Ti5W4 [P-3m1, #164]
functional: PET-OMat-S (machine-learned potential)
unit-cell volume: 147.1 Å³
number of atoms in the cell: 9

C12H10I2ZnN2O4 [P-1, #2]
functional: HSE06+D3
unit-cell volume: 382.1 Å³
number of formula units Z: 1

Zr5Ru3 [P4/mmm, #123]
functional: r2SCAN+SOC
unit-cell volume (Z = 1): 148.8 Å³
volume per atom: 18.60 Å³

ZrSnS4 [P3m1, #156]
functional: PBE+D3(BJ)
unit-cell volume: 267.0 Å³
number of formula units Z: 2

Na8Se3S [Pm-3m, #221]
functional: PET-MAD-S 1.6+D3(BJ) (machine-learned potential)
unit-cell volume: 292.7 Å³
number of formula units Z: 1
volume per atom: 24.39 Å³

YMnVSi2 [I-4m2, #119]
functional: DFT-PBEsol
remark: doubtful
unit-cell volume (10 atoms): 156.1 Å³

Cs2KCrBrCl5 [I4mm, #107]
functional: SevenNet-l3i5 (machine-learned potential)
unit-cell volume (Z = 2): 652.8 Å³

TiMoS4 [Cm]
functional: DFT (LDA)
unit-cell volume: 202.3 Å³
number of formula units Z: 2

GeAlGaO4 [Cc]
functional: r2SCAN+rVV10
unit-cell volume (Z = 4): 390.9 Å³

PtNiCo2 [C2/m, #12]
functional: DFT-PBEsol
unit-cell volume (8 atoms): 93.92 Å³
volume per atom: 11.74 Å³

SrB2MnO6 [R-3, #148]
functional: PBE+U
unit-cell volume (hexagonal axes, Z = 3): 339.0 Å³
volume per atom: 11.30 Å³

Nb10V14GaSn7H2 [Pmmm, #47]
functional: DFT-r2SCAN
unit-cell volume (34 atoms): 550.5 Å³
volume per atom: 16.19 Å³